Computed values

We ran r2SCAN+U on WNbMnO6 in P42nm and found that its total magnetic moment per formula unit is 0.00 μB.
We ran r2SCAN on CrMnSr2N4 in Pmmn and found that its total magnetic moment per formula unit is 0.00 μB.